{"formula": "Ga2Al2NP3", "sg": "P3m1", "xc": "DFT-r2SCAN", "conventional cell volume (8 atoms) [Å³]": 141.9}
{"formula": "ordered Cd0.75Hg0.25Te", "sg": "Cm", "xc": "Stillinger-Weber (force field)", "unit cell volume (16 atoms) [Å³]": 542.6}
{"formula": "Cd4ZnS3Te2", "sg": "R3m", "xc": "Stillinger-Weber (force field)", "unit cell volume (hexagonal axes) [Å³]": 804.9, "number of formula units Z": 3}
{"formula": "HgTcBr4 (mercury technetium bromide)", "sg": "P-1", "xc": "r2SCAN+rVV10", "unit cell volume [Å³]": 359.0, "number of atoms in the cell": 12, "volume per atom [Å³]": 29.92}
{"formula": "intermetallic ZrPd2Ga", "sg": "Fm-3m", "xc": "SOGGA", "cell volume [Å³]": 256.1, "number of formula units Z": 4}
{"formula": "griceite (LiF)", "xc": "PET-MAD-S 1.6 (machine-learned potential)", "unit cell volume (Z = 4) [Å³]": 64.25, "volume per atom [Å³]": 8.032}
{"formula": "Sr7Mg5Si8O28", "sg": "P1", "xc": "MS2", "volume of the conventional unit cell (48 atoms) [Å³]": 650.9, "volume per atom [Å³]": 13.56}
{"formula": "intermetallic Mn3Al", "sg": "P4/mmm", "xc": "PET-OMat-S (machine-learned potential)", "unit cell volume (Z = 1) [Å³]": 47.27}